Calculated properties

Within HSE, CsCdAs in P4/nmm is found to have a unit-cell volume of 194.5 Å³, a number of atoms in the cell of 6 and a volume per atom of 32.41 Å³.
KCuTe2 in P4/nmm, no. 129 was studied in LDA, where its volume of the unit cell (Z = 2) equals 215.3 Å³.